{"compound": "manganese vanadium cobalt silicide MnVCo6Si4", "space_group": "C2/m", "system": "constrained to the MnVCo6Ga4 lattice", "method": "BLYP", "magnetic moment per atom [μB per atom]": 0.8}
{"compound": "titanium vanadium osmium boride TiVOs6B16", "space_group": "R3m", "method": "DFT (r2SCAN)", "magnetic moment per atom [μB per atom]": 0.0}